Calculated properties

trigonal VWFe4 [P-3m1] | r2SCAN | magnetic moment 1.21 μB/atom
sphene (calcium titanium silicate) [C2/c] | r2SCAN | highest phonon frequency 1022 cm-1 | highest longitudinal phonon frequency at gamma 1009 cm-1 | mean phonon frequency 433 cm-1 | Debye temperature of the mean phonon frequency 831 K | widest phonon gap 64 cm-1 | zero point energy 80.6 meV/atom
rhombohedral Ba2NiIr [R3m] | r2SCAN+rVV10 (remark: elastically unstable) | elastic constant (C11) 83.5 GPa | elastic constant (C12) 37.9 GPa | elastic constant (C13) 3.3 GPa | elastic constant (C33) 23.8 GPa | elastic constant (C44) -0.9 GPa | elastic constant (C14) -0.1 GPa
rhombohedral Cd4ZnO5 [R3m] | MACE-MPA-0 (machine-learned potential) | formation energy -1.19 eV/atom
InGaZnO4 [P2/m], interstitial F, an ordered alloy | HSE06 (remark: F_i can rearrange into a lower defect) | net spin moment (charge +2) 3 μB | net spin moment (charge 0) 1 μB | net spin moment (charge -1) 0 μB
monoclinic La8IrZn2 [C2/m] | r2SCAN | resistivity times mean free path along worst axis 38.5 ×10⁻¹⁶ Ω m²
tetragonal Cu2AlBS4 [I-4] | Boltzmann equation in r2SCAN | share of the lattice thermal conductivity that is tunnelling between modes at 300 K by the Boltzmann equation in r2SCAN 2.00 % | ratio of the best direction's lattice thermal conductivity to the worst's at 300 K by the Boltzmann equation in r2SCAN 1.19 | lattice thermal conductivity in its worst direction at 300 K by the Boltzmann equation in r2SCAN 6.73 W/(m K) | mean width of the phonons, as a share of their frequency, at 300 K by the Boltzmann equation in r2SCAN 2.00 % | mean lattice thermal conductivity in r2SCAN at 300 K 7.17 W/(m K)
Tl4Pm3ErS8 [R-3m] | r2SCAN+rVV10 shifted to the HSE06 gap (remark: 4f levels left out) | calculated onset above band gap 0.94 eV | onset of direct absorption at 10 per μm 3.76 eV | direct absorption at 589 nm 0.00 per μm | efficiency of an ideal solar cell 0.5 μm thick by direct absorption 3.4 %